| Compound | Space group | Functional | Cell volume [Å³] | Number of formula units Z |
|---|---|---|---|---|
| tetragonal ScV2Ga4 | I4/mmm | r2SCAN | 219.2 | 2 |